{"compound": "ScAsSe", "space_group": "Pnma", "method": "DFT (r2SCAN)", "volume of the conventional unit cell [Å³]": 237.6, "number of atoms in the cell": 12}
{"compound": "NiTlSe", "space_group": "No. 12", "method": "PET-OMat-S (machine-learned potential)", "unit cell volume (12 atoms) [Å³]": 278.6}
{"compound": "rock-salt GeSe", "space_group": "Fm-3m", "method": "DFT (r2SCAN)", "volume of the conventional unit cell [Å³]": 177.2, "number of formula units Z": 4}
{"compound": "BaSr2AgCl8", "space_group": "P-1", "method": "r2SCAN+rVV10", "volume of the unit cell [Å³]": 339.5, "number of formula units Z": 1}
{"compound": "Al3GaS4F4", "space_group": "P3m1", "method": "HSE06+D3", "cell volume (12 atoms) [Å³]": 234.5}
{"compound": "FePt2", "space_group": "Immm", "method": "DFT (r2SCAN)", "cell volume (Z = 2) [Å³]": 86.88}
{"compound": "SnSiO4", "space_group": "Cmmm", "method": "DFT (PBE)", "volume of the unit cell [Å³]": 122.6, "number of atoms in the cell": 12}
{"compound": "ScAl2InN4", "space_group": "No. 47", "method": "DFT (LDA)", "unit-cell volume [Å³]": 80.53, "number of formula units Z": 1}
{"compound": "BaTi3O6", "space_group": "No. 155", "method": "DFT (PBEsol)", "volume of the unit cell (hexagonal axes) [Å³]": 349.9, "number of formula units Z": 3}
{"compound": "ZrSn2S2Se4", "space_group": "C2/m", "method": "r2SCAN+rVV10+SOC", "unit cell volume [Å³]": 455.1, "number of formula units Z": 2}
{"compound": "MgZnPbSnS4", "space_group": "P2/m", "method": "r2SCAN+rVV10", "unit-cell volume [Å³]": 167.3, "number of atoms in the cell": 8, "volume per atom [Å³]": 20.91}
{"compound": "MgAgSb", "space_group": "F-43m", "method": "DFT (r2SCAN)", "unit cell volume (Z = 4) [Å³]": 276.4, "volume per atom [Å³]": 23.03}
{"compound": "TiVTc2", "space_group": "No. 225", "method": "DFT (r2SCAN)", "unit cell volume [Å³]": 226.1, "number of formula units Z": 4}
{"compound": "TaSi2", "space_group": "I4/mmm", "method": "DFT (PBEsol)", "unit cell volume [Å³]": 86.38, "number of formula units Z": 2}
{"compound": "K4Ge(P2S6)2", "space_group": "No. 15", "method": "AM05", "unit-cell volume [Å³]": 2395, "number of atoms in the cell": 84, "volume per atom [Å³]": 28.51}
{"compound": "ordered InSb0.4As0.6", "space_group": "No. 5", "method": "DFT (PBEsol)", "unit cell volume [Å³]": 612.1, "number of atoms in the cell": 20}
{"compound": "BaV2F7", "space_group": "No. 14", "method": "r2SCAN+U", "conventional cell volume [Å³]": 545.2, "number of formula units Z": 4, "volume per atom [Å³]": 13.63}
{"compound": "(NO2)SbF6", "space_group": "No. 65", "method": "r2SCAN+rVV10", "cell volume (Z = 2) [Å³]": 258.4, "volume per atom [Å³]": 12.92}
{"compound": "FeCuO3", "space_group": "R-3", "method": "DFT (PBEsol)", "remark": "not the ground state", "conventional cell volume (hexagonal axes) [Å³]": 276.1, "number of formula units Z": 6, "volume per atom [Å³]": 9.204}
{"compound": "Co4NiPtAl6", "space_group": "No. 12", "method": "hybrid DFT (HSE06)", "remark": "doubtful", "unit cell volume (24 atoms) [Å³]": 293.0}
{"compound": "MgCdZn2S4", "space_group": "No. 121", "method": "DFT (r2SCAN)", "unit cell volume [Å³]": 346.9, "number of formula units Z": 2}
{"compound": "NaSCN", "space_group": "No. 31", "method": "DFT (r2SCAN)", "cell volume V (Z = 2) [Å³]": 147.0}
{"compound": "ordered InP0.2As0.4Sb0.4", "space_group": "No. 44", "method": "DFT (PBEsol)", "volume of the unit cell [Å³]": 599.8, "number of atoms in the cell": 20, "volume per atom [Å³]": 29.99}
{"compound": "CoMg2In2", "space_group": "No. 123", "method": "DFT (PBEsol)", "cell volume [Å³]": 113.1, "number of formula units Z": 1, "volume per atom [Å³]": 22.63}